Calculated properties

1. RuSi2 (Fm-3m): LDA cell volume V (Z = 4) 176.7 Å³
2. PtPd2Ge4 (P-1): PBEsol cell volume V 117.3 Å³, number of atoms in the cell 7
3. KSiBS4 (I222): r2SCAN cell volume V 333.1 Å³, number of atoms in the cell 14
4. AgAlCl2Br2 (Cm): PBE+D3(BJ) cell volume V (12 atoms) 295.0 Å³
5. Nb4Pd3P8 (P-4m2): PBE cell volume V 230.9 Å³, number of formula units Z 1
6. Hf7N7Te3 (P-3): r2SCAN cell volume V 568.1 Å³, number of atoms in the cell 34
7. AlGeO3 (P-31m): r2SCANh cell volume V 115.5 Å³, number of atoms in the cell 10
8. Sc2Al3Ge (R-3m): r2SCAN+SOC cell volume V (hexagonal axes) 317.0 Å³, number of formula units Z 3, volume per atom 17.61 Å³
9. Na4Au2CTe (Amm2): PET-OMAD-S (machine-learned potential) cell volume V 375.9 Å³, number of atoms in the cell 16
10. NaLiTiF6 (P312): LDA cell volume V 96.25 Å³, number of atoms in the cell 9
11. Hf4Mo (R-3m): SG4 cell volume V (hexagonal axes, Z = 3) 300.6 Å³
12. SnGeS2 (P4/mmm): rSCAN cell volume V 88.42 Å³, number of formula units Z 1
13. La3ThNi4 (P3m1): r2SCAN cell volume V (Z = 1) 204.6 Å³, volume per atom 25.58 Å³
14. CuSn2Sb3 (P-3m1): r2SCAN+rVV10 cell volume V (Z = 1) 151.8 Å³
15. GeSb2SeTe3 (R3m): rev-vdW-DF2 cell volume V (hexagonal axes) 623.3 Å³, number of atoms in the cell 21
16. ordered Al1.5In0.5O3 (C2/m): HSE06 cell volume V 391.0 Å³, number of atoms in the cell 40